formula & space group & functional & energy above hull [meV/atom] & cohesive energy [eV/atom] & states at Fermi level [per eV per atom] & unenhanced Sommerfeld coefficient [mJ/(mol K²)] & density [g/cm³] & formation energy with spin-orbit coupling [eV/atom] \\
\hline
K3SrAc2O6 & C2/m & r2SCAN & 51 & 4.86 & 0.46 & 13.1 & 5.36 & -2.503 \\